{"compound": "Ag6As2O6SSe", "space_group": "R3", "method": "DFT-PBEsol", "unit cell volume (hexagonal axes, Z = 3) [Å³]": 825.7, "volume per atom [Å³]": 17.20}
{"compound": "Zn5CdBe2S4Te4", "space_group": "Cm", "method": "PET-OMAD-S+D3(BJ) (machine-learned potential)", "unit-cell volume [Å³]": 701.9, "number of formula units Z": 2}
{"compound": "Pb2SrTi3O9", "space_group": "Amm2", "method": "DFT-r2SCAN", "unit cell volume [Å³]": 370.6, "number of atoms in the cell": 30, "volume per atom [Å³]": 12.35}
{"compound": "Mn2SiSe4", "space_group": "Cmmm", "method": "r2SCAN+rVV10", "conventional cell volume [Å³]": 295.4, "number of formula units Z": 2}
{"compound": "In2Ga2TeSe3", "space_group": "Fmm2", "method": "PET-OMAD-S (machine-learned potential)", "cell volume [Å³]": 822.8, "number of formula units Z": 4}
{"compound": "tantalum pentoxide", "space_group": "Cmmm", "method": "DFT-PBE", "conventional cell volume (Z = 2) [Å³]": 193.6, "volume per atom [Å³]": 13.83}
{"compound": "CN2VW2", "space_group": "Amm2", "method": "DFT-PBEsol", "volume of the conventional unit cell (Z = 2) [Å³]": 115.8}
{"compound": "D019 Fe3Ga", "space_group": "P63/mmc", "method": "DFT-PBEsol", "cell volume V (Z = 2) [Å³]": 92.56}